trigonal Zr10Si7 (zirconium silicide) in P-31m, No. 162 by r2SCAN -> energy above hull (E_hull) 77 meV atom⁻¹, cohesive energy (E_coh) 6.13 eV atom⁻¹, total DOS at the Fermi energy 0.43 per eV per atom, γ_band 17.2 mJ/(mol K²), mass density 5.72 g/cm3
cubic Mg-Zr-Ir-In compound MgZrIrIn in F-43m, No. 216 by r2SCAN -> frequency of the lowest Γ-point optical mode (negative values denote imaginary frequencies) 128.5 1/cm, orientation-averaged linear thermal expansion coefficient α_L(300 K) 10.02 ppm/K, Grüneisen γ(300 K) 1.963, Cp (300 K) 95.04 J/(mol K), absolute entropy at 298.15 K 134.88 J/(mol K)
rhombohedral SrCo(SeO4)2 in R-3, No. 148 by r2SCAN+U -> vibrational entropy at 50 K 25 J/(mol K), vibrational entropy at 100 K 80 J/(mol K), vibrational entropy at 200 K 181 J/(mol K), vibrational entropy at 298 K 263 J/(mol K), vibrational entropy at 600 K 437 J/(mol K), vibrational entropy at 1000 K 581 J/(mol K)
tetragonal Mg-In-Sn compound MgIn4Sn5 in P4/mmm, No. 123 by r2SCAN -> energy above hull (E_hull) 135 meV atom⁻¹, cohesive energy (E_coh) 2.66 eV atom⁻¹, total DOS at the Fermi energy 0.48 per eV per atom, γ_band 11.3 mJ/(mol K²), mass density 6.81 g/cm3, heat of formation with spin-orbit effects included 0.098 eV atom⁻¹
cubic indium nitride (InN) in F-43m, No. 216 by PET-OMAD-S (machine-learned potential) -> orientation-averaged linear thermal expansion coefficient α_L(300 K) 4.024 ppm/K, Grüneisen γ(300 K) 0.753, Cp (300 K) 39.36 J/(mol K), absolute entropy at 298.15 K 46.18 J/(mol K); vs experiment: InN (hexagonal, P63mc): standard entropy 43.5 J/(mol K) (298 K); InN (wurtzite, P63mc): linear thermal expansion coefficient 3.8 10⁻⁶/K (298 K), heat capacity 41.8 J/(mol K) (300 K)
SrNi2TeO6 in R3 by r2SCAN+U -> isochoric heat capacity C_V at T = 50 K 28 J/(mol K), isochoric heat capacity C_V at T = 100 K 81 J/(mol K), isochoric heat capacity C_V at T = 200 K 155 J/(mol K), isochoric heat capacity C_V at T = 298 K 194 J/(mol K), isochoric heat capacity C_V at T = 600 K 232 J/(mol K), isochoric heat capacity C_V at T = 1000 K 243 J/(mol K)
B2 ScRu in Pm-3m by PBEsol -> orientation-averaged linear thermal expansion coefficient α_L(300 K) 8.944 ppm/K, Grüneisen γ(300 K) 1.682, Cp (300 K) 48.52 J/(mol K), absolute entropy at 298.15 K 63.20 J/(mol K)
triclinic SrH4P2O6 in P-1, No. 2 by r2SCAN+rVV10 -> isochoric heat capacity C_V at T = 50 K 38 J/(mol K), isochoric heat capacity C_V at T = 100 K 86 J/(mol K), isochoric heat capacity C_V at T = 200 K 136 J/(mol K), isochoric heat capacity C_V at T = 298 K 173 J/(mol K), isochoric heat capacity C_V at T = 600 K 242 J/(mol K), isochoric heat capacity C_V at T = 1000 K 280 J/(mol K)
monoclinic Sr2Al2Si (strontium aluminum silicide) in C2/m, No. 12 by r2SCAN -> energy above hull (E_hull) 69 meV atom⁻¹, cohesive energy (E_coh) 3.45 eV atom⁻¹, total DOS at the Fermi energy 0.27 per eV per atom, γ_band 3.15 mJ/(mol K²), mass density 3.06 g/cm3
monoclinic ScAsS in P21/m, No. 11 by r2SCAN, harmonic -> r2SCAN first phonon gap ω_top/ω_bottom (no gap = 1) 1, zero-point energy (r2SCAN) 36.7 meV atom⁻¹, phonon entropy at 298 K calculated with r2SCAN 85.8 J/(mol K)
cubic Pt-Al compound Pt2Al in Fm-3m, No. 225 by PBEsol -> frequency of the lowest Γ-point optical mode (negative values denote imaginary frequencies) 158.7 1/cm, orientation-averaged linear thermal expansion coefficient α_L(300 K) 8.152 ppm/K, Grüneisen γ(300 K) 1.955, Cp (300 K) 69.78 J/(mol K), absolute entropy at 298.15 K 98.67 J/(mol K)
tetragonal NiCo2F6 (nickel cobalt fluoride) in P42/mnm, No. 136 by r2SCAN+U -> isochoric heat capacity C_V at T = 50 K 28.8 J/(mol K), isochoric heat capacity C_V at T = 100 K 86.4 J/(mol K), isochoric heat capacity C_V at T = 200 K 160.2 J/(mol K), isochoric heat capacity C_V at T = 298 K 189.9 J/(mol K), isochoric heat capacity C_V at T = 600 K 215.1 J/(mol K), isochoric heat capacity C_V at T = 1000 K 220.5 J/(mol K)
triclinic Pd-Pt-Cu compound Pd7PtCu4 in P-1, No. 2 by r2SCAN -> energy above hull (E_hull) 23 meV atom⁻¹, cohesive energy (E_coh) 4.24 eV atom⁻¹, total DOS at the Fermi energy 1.09 per eV per atom, γ_band 31.0 mJ/(mol K²), mass density 11.86 g/cm3, heat of formation with spin-orbit effects included -0.074 eV atom⁻¹
GaAl3N4 in Cm by r2SCAN -> frequency of the lowest Γ-point optical mode (negative values denote imaginary frequencies) 185.5 1/cm, orientation-averaged linear thermal expansion coefficient α_L(300 K) 2.927 ppm/K, Grüneisen γ(300 K) 0.756, Cp (300 K) 124.64 J/(mol K), absolute entropy at 298.15 K 90.88 J/(mol K)
monoclinic Cu2InTe2S in Cc, No. 9 by r2SCAN+rVV10 -> energy above hull (E_hull) 34 meV atom⁻¹, cohesive energy (E_coh) 3.48 eV atom⁻¹, total DOS at the Fermi energy 0.49 per eV per atom, γ_band 6.96 mJ/(mol K²), mass density 5.92 g/cm3, heat of formation with spin-orbit effects included -0.308 eV atom⁻¹
cubic Sc-Ru-Ir compound Sc4RuIr3 in Im-3m, No. 229 by PBEsol -> orientation-averaged linear thermal expansion coefficient α_L(300 K) 7.811 ppm/K, Grüneisen γ(300 K) 1.744, Cp (300 K) 188.96 J/(mol K), absolute entropy at 298.15 K 247.68 J/(mol K)